Calculated properties

With HSE06, we obtain for a (101) slab of rubidium tetrachlorocadmate (Rb2CdCl4) (I4/mmm) (top layer half a layer of Cl, then Rb, from the bulk band edges) a surface ionization energy of 7.10 eV.
With r2SCAN+rVV10, we obtain for Gd2AsIBr (P3m1) an enthalpy of formation of -1.81 eV atom⁻¹.
With r2SCAN+U, we obtain for Cr(SO4)F (C2/c) a gravimetric heat capacity at constant volume (298 K) of 0.680 J/(g K).
Calculations on Rb3Rh2Br9 (P63/mmc) (at 300 K) with r2SCAN+rVV10 yield a κ_L,a of 0.35 W/(m·K), a b-axis lattice thermal conductivity of 0.35 W/(m·K) and a κ_lat (c axis) of 0.38 W/(m·K).
With r²SCAN, we obtain for ScMgCd2 (Fm-3m) a L* (CIELAB colour) of 71, a CIELAB a* of 8, a yellowness (b*) of -8 and a chroma in the CIE L*a*b* colour space of 12.
With r2SCAN with HSE06 band edges, we obtain for an iridium vacancy (Vac_Ir) in IrV3O9 (C2/c) (in the growth that favours it most) (remark: further charges may be stable) a formation energy (charge -3, Fermi level at VBM) of 5.40 eV.
Calculations on Cu2ZnGeS2Te2 (C2) (+2.4% biaxial strain in the (001) plane) with HSE06 yield a calculated bandgap of 1.02 eV.
Calculations on rhombohedral bismuth ferrite (R3c) with N12 yield a calculated largest gap near E_F of 0.711 eV and a calculated energy gap between occupied and unoccupied states of 0.711 eV.